## Nb2Ru3Si2 in R3m
DFT-r2SCAN results
average volume per atom: 15.3 A^3/atom

## Mg7HgTa4O18 in P3
the Bethe-Salpeter equation (on r2SCAN's bands) results
total oscillator strength of the lowest bright exciton: 0.47 per nm³
ΔE_ST: 370.8 meV
oscillator strength f of the lowest-energy bright exciton, maximized over light polarization: 0.7 per nm³
BSE binding energy of the lowest singlet exciton: 0.591 eV
energy offset ΔE of the lowest optically bright exciton from the lowest singlet state: 0.000 meV
energy spacing from the lowest singlet exciton (S_1) to the first nondark one: 0.000 meV

## Y4Pb2SnSi in Amm2
DFT-r2SCAN results
magnetic moment per atom: 0.00 μ_B/atom

## HfSe2S in P21/m
HSE06+D3 results
E_form: -1.30 eV per atom